Computed values

crystal	space group	functional	result
PuMgTlO6	P42nm	r²SCAN	unit cell volume 234.0 Å³; number of formula units Z 2
K5TlV2O7	Pc	PBE+U	unit cell volume 591.3 Å³; number of atoms in the cell 30